First-principles data

r²SCAN gives tetragonal Mg₂Pd₆Cu (P4₂/mnm) a colour CIELAB (L*) of 80, a colour CIELAB (a*) of 1, a colour CIELAB (b*) of 2 and a colour CIELAB (C*) of 3.

r²SCAN predicts that a (1 0 1)-oriented tetragonal SrPd₂Sb₂ surface (P4/nmm) (top layer Sr, then PdSb) has a work function of 3.27 eV.

r²SCAN predicts that monoclinic Ca₃NiZn (C2/m) has a mean Bader charge (Ca) of 1.21 e, a mean Bader charge (Ni) of -2.01 e and a mean Bader charge (Zn) of -1.63 e.

BLYP predicts that a (101̄0)-oriented trigonal ScAg₂InO₄ surface (P3̄m1) (14.0 Å film) has a surface electron affinity of 4.37 eV.

HSE gives D03 Cu₃Al (-1.5% uniaxial strain along [111]) a lowest optical phonon at the zone centre (negative if imaginary) of 152.7 cm⁻¹.

r²SCAN predicts that monoclinic Ag₃AlSn (P2₁/m) has an interband ε2 (3 eV) of 11 and an interband ε2 (5 eV) of 3.3.

r2SCAN+rVV10 predicts that cubic Cs₂KDyCl₆ (Fm3̄m) has an electron effective mass of 1.40 electron masses.

r²SCAN gives tetragonal Ta₂NbMn (P4/mmm) a mean Bader charge (Ta) of 0.29 e, a mean Bader charge (Nb) of 0.11 e and a mean Bader charge (Mn) of -0.70 e.

HSE predicts that Mn in an interstitial position (Mnᵢ) in gallium nitride (GaN) (remark: further charges may be stable) has a zero phonon line (hole capture at charge +1) of 2.84 eV.

r²SCAN gives monoclinic Zn₃Ga₇ (C2/m) a mean Bader basin volume (Zn) of 15.2 Å³ and a mean Bader basin volume (Ga) of 17.3 Å³.

r²SCAN gives tetragonal MgZrCr (P4/nmm) a mean Bader charge (Mg) of 0.31 e, a mean Bader charge (Zr) of 0.14 e and a mean Bader charge (Cr) of -0.45 e.

r2SCAN+U and HSE06 gives monoclinic CuNiP₂O₇ (C2) a largest longitudinal e of 1.24 C/m², a largest longitudinal d of 9.1 pC/N, a largest shear d of 23.9 pC/N, a size of hydrostatic d of 1.0 pC/N, a largest longitudinal g of 69.7 mV m/N and a largest thickness coupling k2 of 6.2 %.

GGA-PBEsol gives tetragonal Ag₂LuGaSe₄ (I4̄) a volume of 26.2 Å³ per atom.

GGA-PBEsol gives tetragonal ZrGe₂CuN (P4/mmm) a lowest optical phonon at the zone centre (negative if imaginary) of -277.9 cm⁻¹.

r2SCAN with HSE06 band edges predicts that a Sn-on-Ga substitution (Sn_Ga) in orthorhombic RuGa₂ (Fddd) (in the growth that favours it most) has a formation energy with Fermi level in mid gap of 1.07 eV.

r2SCAN+U predicts that WMoF6 (R-3) has an energy above hull of 0.0 meV/atom and a density of 5.75 g/cm³.

r²SCAN gives orthorhombic Gd₂YMg₃Pd₂Au (Amm2) a formation energy of -0.67 eV per atom.

HSE06+D3 predicts that K2Te (Fm-3m) has a calculated band gap of 3.15 eV.

r2SCAN+U gives orthorhombic CaNi₂O₄ (Cmcm) a formation energy of -1.63 eV per atom.

r²SCAN gives orthorhombic Sr₃ZnAl₄O₁₀ (Pca2₁) an electrons per atom (filled shells, Zn 3d) of 9.9, a band centre from the valence band top (filled shells, Zn 3d) of -3.94 eV, an electrons per atom (filled shells, Al 3p) of 0.7, a band centre from the valence band top (filled shells, Al 3p) of -2.97 eV, an electrons per atom (filled shells, O 2p) of 5.3 and a band centre from the valence band top (filled shells, O 2p) of -1.89 eV.

PET-OMat-S (machine-learned potential) gives a Cd-on-Cu substitution (Cd_Cu) in rhombohedral AgCu (R3̄m) (1 in 16) a substitution energy of -0.34 eV.

HSE06 + SOC gives free holes in hexagonal SrCuSb (P6₃/mmc) a Seebeck coefficient at 600 K (doping 1e+18 per cm³) of 113 μV/K, a Seebeck coefficient at 600 K (doping 1e+19 per cm³) of 149 μV/K and a Seebeck coefficient at 600 K (doping 1e+20 per cm³) of 75 μV/K.

HSE12s gives a (0 0 1)-oriented orthorhombic LaFeSi₂ surface (Cmcm) (6.0 Å film) a magnetic moment of 0.61 μB per atom.

r2SCAN + SOC predicts that orthorhombic K₄Sn₃Se₈ (Ccce) has a valence spin splitting of 0.00 meV, a valence spin splitting coefficient α of 0.00 eV Å, a conduction spin splitting of 0.00 meV and a conduction spin splitting coefficient α of 0.00 eV Å.